Computed values

| compound | space group | case | functional | calculated band gap [eV] |
|---|---|---|---|---|
| BaAgAuF6 | C2 | - | r2SCAN-L | 0.56 |
| ordered Hg0.5Cd0.5Te0.5Se0.5 | I212121, orthorhombic | - | DFT-HSE06 | 0.63 |
| Mg2Zn3Se4Te | Imm2 | at 2 GPa | DFT-HSE06 | 2.37 |
| MnAgGa2 | P4/mmm | - | DFT-r2SCAN | 0.00 |
| Ta5Mo2 | C2/m, monoclinic | - | vdW-DF-cx | 0.00 |
| CaOBr2 | Cm, monoclinic | - | DFT-HSE06 | 3.46 |
| Ag2CrBr6 | P-1, triclinic | - | DFT-HSE06 | 0.00 |
| Ba3SbAs | P21/c, monoclinic | - | r2SCAN+rVV10 | 0.86 |
| RbLuF4 | Cmcm | - | DFT-r2SCAN | 6.18 |
| LiRa2AmO6 | Fm-3m, cubic | - | DFT-HSE06 | 2.09 |
| Ru5CoNi | R3m, rhombohedral | lattice parameters set to Fe5CoNi values | DFT-PBEsol | 0.00 |
| Cs2Cu3HgF12 | C2/m, monoclinic | - | DFT-HSE06 | 0.00 |
| TaRuCoPt | P2/m, monoclinic | - | DFT-PBEsol | 0.00 |
| ZnCd2Al2Se6 | P1 | - | r2SCAN+SOC | 1.99 |
| clinopyroxene SrCoGe2O6 | - | - | DFT-HSE06 | 3.55 |
| Cu2GaZn3 | P-4m2 | - | DFT-HSE06 | 0.00 |
| La2Bi4O9 | C2 | - | r2SCANh | 2.59 |
| K2PdF3Br | Amm2 | - | DFT-HSE06 | 2.66 |
| Fr2NaInCl6 | Fm-3m, cubic | - | DFT-HSE06 | 4.53 |
| (100)-oriented ErMn2Ge2 surface | I4/mmm, tetragonal | film thickness 7.8 Å | DFT-PBEsol | 0.00 |
| La3Bi2Se | P-3m1, trigonal | - | DFT-PBEsol | 0.00 |
| Zn4BeO5 | Imm2, orthorhombic | - | DFT-r2SCAN | 1.73 |
| GaOF | Pmmn, orthorhombic | - | optB86b-vdW | 2.96 |
| CClN | R3m | - | HISS+SOC | 8.14 |